r2SCAN meta-GGA gives orthorhombic CdV₄O₁₀ (space group Amm2, #38) (+0.75% uniaxial deformation along [001]) a net magnetization of 0.13 μ_B/atom. r2SCAN meta-GGA gives orthorhombic AlSc₄N₅ (space group Pmn2₁, #31) a net magnetization of 0.00 μ_B/atom. r²SCAN+rVV10 gives monoclinic NpNa₂Cs₂S₄ (space group C2/m, #12) a net magnetization of 0.00 μ_B/atom. r2SCAN meta-GGA gives rhombohedral Co₈Zr₃Mg (space group R3m, #160) a net magnetization of 0.74 μ_B/atom. r2SCAN meta-GGA predicts that cubic ZnNiCoSc (space group F4̄3m, #216) has a net magnetization of 0.00 μ_B/atom. DFT (PBE) predicts that Magnéli phase V₅O₉ has a net magnetization of 0.50 μ_B/atom. r²SCAN+rVV10 gives PdVSe4 (space group C2/m) a net magnetization of 0.00 μ_B/atom. BEEF-vdW predicts that tetragonal IrFe₇ (space group I4/mmm, #139) has a net magnetization of 2.33 μ_B/atom. DFT-LDA gives tetragonal Rh₄Cr (space group I4/m, #87) a net magnetization of 0.19 μ_B/atom. r²SCAN+rVV10 predicts that orthorhombic lithium indium diselenide has a net magnetization of 0.00 μ_B/atom. r²SCAN+rVV10 predicts that MnP-type RhSb has a net magnetization of 0.00 μ_B/atom. r2SCAN meta-GGA gives orthorhombic RhNi₄Fe₃ (space group Pmma, #51) a net magnetization of 1.56 μ_B/atom. PBEsol+SOC gives Mn2Ga3 (space group P-3m1) a net magnetization of 0.65 μ_B/atom. r²SCAN+U gives orthorhombic AlMnF₅ (space group Cmcm, #63) a net magnetization of 0.00 μ_B/atom. r2SCAN meta-GGA gives tetragonal Ga₃PtNd (space group I4̄m2, #119) (remark: 4f moments left out) a net magnetization of 0.00 μ_B/atom. r2SCAN meta-GGA gives Sr2HoBiO6 (space group P21/c) (remark: 4f moments left out) a net magnetization of 0.00 μ_B/atom.